DFT results

1. PbSn₂ZnSe₃S [No. 8]: r2SCAN mean distance from S to its nearest neighbour 2.418 Å, mean distance from Se to its nearest neighbour 2.540 Å
2. ordered CuCNSe₀.₅S₀.₅ [No. 7], superlattice, 2/2 stacking: HSE06 mean distance from S to its nearest neighbour 1.667 Å, mean distance from Se to its nearest neighbour 1.817 Å